DFT results

When Ba2Pa2O7 [Fd-3m] is calculated with r²SCANh, the total magnetic moment is 0.00 μB per formula unit. When IrPdCs2O6 [P-3m1] is calculated with r²SCAN, the total magnetic moment is 0.00 μB per formula unit. When MnLi6Cl8 [Fm-3m] is calculated with HSEsol (remark: other calculations of this phase find no net moment), the total magnetic moment is 5.00 μB per formula unit. When HgIn2Se4 [I-42m] is calculated with r²SCAN, the total magnetic moment is 0.00 μB per formula unit. When AlAuAg7Cu2O2 [P3m1] is calculated with r²SCAN+rVV10, the total magnetic moment is 0.00 μB per formula unit. We ran r²SCAN on TaZrN3 [Ibca] and found that its total magnetic moment is 0.00 μB per formula unit. We ran GGA-PBE on PdCo3Fe4 [P4/mmm] (remark: another spin order may be lower) and found that its total magnetic moment is 16.70 μB per formula unit. When TaSiP [P4/nmm] is calculated with r²SCAN, the total magnetic moment is 0.00 μB per formula unit. We ran r²SCAN+rVV10 on HgAu2AsP [Cmc2_1] and found that its total magnetic moment is 0.00 μB per formula unit. We ran r²SCAN on double perovskite TaAlCa2O6 and found that its total magnetic moment is 0.00 μB per formula unit. When ScCaNaBr6 [Cc] is calculated with r²SCAN+rVV10, the total magnetic moment is 0.00 μB per formula unit. We ran r²SCAN+rVV10 on Sc7Zr2S11 [P-1] and found that its total magnetic moment is 0.00 μB per formula unit.